{"formula": "Ti4O5(100) (I4/m)/PbTiO3(100) (P4mm)", "xc": "r²SCAN+rVV10", "remark": "this method failed a lab check: work of separation", "work of separation [J/m2]": 2.36}
{"formula": "CaAg2V4O12", "sg": "P4/nbm", "xc": "r²SCAN", "electron density-of-states effective mass [m₀]": 7.7, "conduction-band effective DOS at 300 K [cm^-3]": 5.3e+20, "energy separation to the next conduction band [eV]": 0.00, "hole effective mass [m₀]": 5.3, "m*_DOS,h [m₀]": 4.0, "effective density of states in the valence band at 300 K [cm^-3]": 2e+20}
{"formula": "BiNbO2(SeO3)2", "sg": "#39", "xc": "r²SCAN+rVV10", "E_f [eV per atom]": -1.59}
{"formula": "In5P4Sb", "sg": "#44", "case": "-2.4% biaxial strain in the (100) plane", "xc": "PBEsol", "strain energy [meV/atom]": 11.37, "average in-plane normal stress (+ tensile, − compressive) [GPa]": -2.846}
{"formula": "NiPtSi2", "sg": "#11", "xc": "PBEsol + SOC", "λ_e-ph": 0.39, "relative contribution of the three lowest phonon branches to λ [%]": 21, "superconducting transition temperature [K]": 0.30, "T_c (anisotropic) [K]": 0.35, "Tc (McMillan) [K]": 0.36, "Tc (Allen-Dynes) [K]": 0.36}
{"formula": "TiFeRuSi", "sg": "#216", "xc": "r²SCAN + SOC", "energy separation between the VBM and the split-off band [eV]": 0.028, "magnitude of the valence-band spin splitting [meV]": 0.00, "SOC-induced conduction-band spin splitting [meV]": 0.00}
{"formula": "Sc8AgGa2", "sg": "#12", "xc": "r²SCAN", "nearest-neighbour Sc–Ga distance [Å]": 2.79, "nearest-neighbour Sc–Ag distance [Å]": 2.83}
{"formula": "LaScFe2Ge2C", "sg": "Cm", "xc": "r²SCAN", "E_f [eV per atom]": -0.46}
{"formula": "MnNi15Zn4", "sg": "P4/mmm", "xc": "r²SCAN", "main component V_zz of the EFG tensor at Mn [×10²¹ V/m²]": -0.31, "quadrupole asymmetry parameter for manganese": 0.00, "Mn quadrupolar coupling magnitude [MHz]": 2.44, "Mn NQR frequency ν_NQR (highest line) [MHz]": 0.732}
{"formula": "SrCa(CO3)2", "sg": "#26", "case": "free carriers (electrons)", "xc": "HSE06 + SOC", "max. power factor/τ (T = 300 K) [×10¹⁰ W/(m K² s)]": 4.5, "max. power factor/τ (T = 600 K) [×10¹⁰ W/(m K² s)]": 13, "max. power factor/τ (T = 900 K) [×10¹⁰ W/(m K² s)]": 20}
{"formula": "crystalline MoWC2/a-HfO2 interface, with 4.5 O/nm² at the interface", "xc": "r²SCAN with HSE06 band edges", "remark": "a learned potential made the glass; doubtful", "Φ_Bp [eV]": 3.803}
{"formula": "BaPb2Ti3O9", "sg": "#6", "case": "neutral O vacancy (site 4 of 9), 30-atom cell, from the pure elements", "xc": "PBEsol", "energy of formation [eV]": 5.54}
{"formula": "Ti2Ni2SnSb", "sg": "R3m", "xc": "r²SCAN", "average Bader volume of Ti [Å3]": 11.2, "average Bader volume of Ni [Å3]": 16.1, "average Bader volume of Sn [Å3]": 23.3, "average Bader volume of Sb [Å3]": 25.0}
{"formula": "Ni6GeP2", "sg": "#190", "case": "(11-23)-oriented surface, no spin", "xc": "r²SCAN", "surface formation energy [J/m2]": 1.37}
{"formula": "CaRhF5", "sg": "#15", "xc": "r²SCAN", "effective mass of electrons along the crystallographic c axis [m₀]": 0.69, "m_e*[010] [m₀]": 9.8, "electron effective mass perpendicular to the bc plane [m₀]": 35}
{"formula": "Ca2HfS4", "sg": "#139", "xc": "MACE-MPA-0 (machine-learned potential)", "mean atomic volume [Å³ per atom]": 24.4}
{"formula": "K2PbPuTe4", "sg": "P2/m", "xc": "r²SCAN+rVV10", "hole effective mass at 2° from the a axis [m₀]": 0.54, "hole effective mass along [010] [m₀]": 1.7, "hole effective mass m_h* at 2° from the (001) normal [m₀]": 11}
{"formula": "Y2Ag2Au", "sg": "I4/mmm", "xc": "r²SCAN", "ratio of absorption cross-section to particle volume for a small sphere suspended in water at wavelengths of 400 to 700 nm [μm²/μm³]": 21, "ratio of absorption cross-section to particle volume for a small sphere suspended in water at wavelengths of 700 to 1350 nm [μm²/μm³]": 8.3}
{"formula": "Ba2RhIrGa6", "sg": "#12", "xc": "r²SCAN", "occupation n_4s per Ga atom": 1.2, "normalized first moment of the occupied Ga 4s projected density of states about E_F [eV]": -6.60, "occupation n_4p per Ga atom": 2.2, "normalized first moment of the occupied Ga 4p projected density of states about E_F [eV]": -3.23}
{"formula": "Sr2Cu4ZnGa3", "sg": "P-4m2", "xc": "r²SCAN", "DOS at E_F [per eV per atom]": 0.48}
{"formula": "Mg6MnO8", "sg": "Fm-3m", "case": "at 600 K", "xc": "r²SCAN+U", "100 × F_cubic/F_harmonic at classical thermal displacements": 19, "percentage share of four-phonon interactions in the scattering of heat-conducting phonons": 8, "wave-like tunneling share of κ_L in percent": 12}
{"formula": "Al3PO7", "sg": "#160", "xc": "r²SCAN", "cell length a [Å]": 7.700, "lattice parameter c [Å]": 6.509, "mass per unit volume [g/cm^3]": 3.337, "mean nearest-neighbour (NN) spacing [Å]": 1.674}
{"formula": "BiHgSbS4", "sg": "C2/m", "xc": "r²SCAN+rVV10 shifted to the HSE06 gap", "calculated offset of the absorption onset above the band gap [eV]": 0.57, "absorption threshold for vertical transitions at α = 10 μm⁻¹ [eV]": 2.60, "coefficient of direct absorption for 589 nm light [per μm]": 0.11, "η_max of an ideal 0.5 μm thick solar cell (direct transitions only) [%]": 13.0}
{"formula": "C12H8IN3", "sg": "#2", "xc": "r²SCAN+rVV10", "distance to the convex hull [meV/atom]": 405, "atomization energy per atom [eV per atom]": 5.10, "mass per unit volume [g/cm^3]": 2.03, "SOC-corrected formation energy [eV per atom]": 0.196}